formula & space group & system & functional & remark & result \\
\hline
Mg3Hg2Se5 & I-4m2 & - & MACE-MPA-0 (machine-learned potential) & - & K_0 41 GPa \\
tetragonal Cs2SbOF5 & I4mm & - & r2SCAN+D3(BJ)-ATM & doubtful & hole effective mass m_h* harmonically averaged over directions 3.204 m₀ \\
triclinic C8H9Cl2NO4 & P-1 & - & r2SCAN+rVV10 & - & mean net atomic charge of C from Bader analysis 0.50 e; mean net atomic charge of H from Bader analysis 0.26 e; mean net atomic charge of O from Bader analysis -1.19 e; mean net atomic charge of N from Bader analysis -1.15 e; mean net atomic charge of Cl from Bader analysis -0.23 e \\
NaEu3Ti4O12 & Pm & - & r2SCAN & - & density of states at the Fermi energy 0.71 per eV per atom \\
tetragonal HfTiBi4 & I422 & - & r2SCAN+rVV10 & - & absorption cross section per particle volume (C_abs/V) for a small sphere immersed in water, 400 to 700 nm 9.0 μm²/μm³; absorption cross section per particle volume (C_abs/V) for a small sphere immersed in water, 700 to 1350 nm 3.3 μm²/μm³ \\
trigonal Cs2SrMnBr6 (10-10) surface & P-3m1 & 20.0 Å thin film & r2SCAN+rVV10 & - & net magnetization 0.50 μB/atom \\
junction between Al0.625Ga0.375As and AlAs grown on AlAs(001) & - & - & HSE06 with spin–orbit coupling & - & CBM of the second layer relative to the first layer -0.198 eV; VBM of the first layer relative to the second layer 0.229 eV; calculated band gap of the first layer 1.96 eV; calculated band gap of the second layer 1.99 eV \\
orthorhombic MgPdAl2 & Cmcm & - & r2SCAN & - & V/N 17.1 Å3/atom \\
hexagonal IrCuZn4Si2 & P-6m2 & - & vdW-DF-cx & - & calculated band gap E_g 0.00 eV \\
monoclinic La2Cu2Ga3 & C2/m & - & r2SCAN & - & interband part of Im ε(ω) at a photon energy of 0.5 eV 70; interband part of Im ε(ω) at a photon energy of 0.75 eV 46; interband part of Im ε(ω) at a photon energy of 1 eV 45; interband part of Im ε(ω) at a photon energy of 1.25 eV 33; interband part of Im ε(ω) at a photon energy of 1.5 eV 26; interband part of Im ε(ω) at a photon energy of 2 eV 21 \\
wurtzite ZnS & P63mc & -3% uniaxial strain along [1-100] & Stillinger-Weber (force field) & - & strain energy E_s 4.106 meV per atom; stress along the uniaxial loading direction (positive for tension) -2.366 GPa \\
orthorhombic VNiAs & Pnma & +3% strain along the [100] axis, no transverse cell relaxation & PBEsol & - & average DOS within approximately ±0.4 eV of the Fermi level 0.864 states/eV per atom; strain energy E_s 8.431 meV per atom; stress along the uniaxial loading direction (positive for tension) 7.117 GPa \\
alpha-FeP4 & P2_1/c & conduction-band electrons & r2SCAN with spin–orbit coupling & The undoped crystal's own electrons and holes change the coefficient by 10 μV/K or more up to 10¹⁸ per cm³ at 900 K, and the second set's often at heavier doping and lower temperature too. Those values hang on the gap, and on giving electrons and holes the same relaxation time. r2SCAN usually makes a gap too narrow & Seebeck coefficient S at T = 300 K and doping concentration 1e+18 cm⁻³ -533 uV/K; Seebeck coefficient S at T = 300 K and doping concentration 1e+19 cm⁻³ -338 uV/K; Seebeck coefficient S at T = 300 K and doping concentration 1e+20 cm⁻³ -172 uV/K \\
tetragonal HfTiAu2 & P4mm & - & r2SCAN & - & lowest zone-center optical phonon frequency (negative if imaginary) 96.25 1/cm \\
amorphous Ti65Bi20Pb15 oxide & - & - & r2SCAN+rVV10 & a learned potential made the glass; this method failed its lab check; its conductivities tend to be low & Allen–Feldman thermal conductivity κ_AF at T = 100 K 0.353 W m-1 K-1; Allen–Feldman thermal conductivity κ_AF at T = 150 K 0.505 W m-1 K-1; Allen–Feldman thermal conductivity κ_AF at T = 200 K 0.617 W m-1 K-1; Allen–Feldman thermal conductivity κ_AF at T = 250 K 0.697 W m-1 K-1; Allen–Feldman thermal conductivity κ_AF at T = 400 K 0.828 W m-1 K-1; Allen–Feldman thermal conductivity κ_AF at T = 500 K 0.868 W m-1 K-1 \\
triclinic Rb2BiAuCl6 & P1 & - & r2SCAN+rVV10 & - & mean net atomic charge of Rb from Bader analysis 0.88 e; mean net atomic charge of Bi from Bader analysis 1.71 e; mean net atomic charge of Au from Bader analysis 0.33 e; mean net atomic charge of Cl from Bader analysis -0.63 e \\